Calculated properties

ScCoBe4 (Cmmm)
functional: r2SCAN meta-GGA
mass per unit volume: 3.61 g/cm^3
cohesive energy (E_coh): 4.20 eV/atom
electronic density of states at the Fermi level N(EF): 0.35 per eV per atom

defect chalcopyrite ZnGa2Te4 (I-4)
functional: r2SCAN+rVV10
mass per unit volume: 5.64 g/cm^3
decomposition energy ΔEd (compound minus competing phases): -17 meV atom⁻¹
cohesive energy (E_coh): 2.98 eV/atom
observed: density 5.67 g/cm³ (defect chalcopyrite, structure uncertain)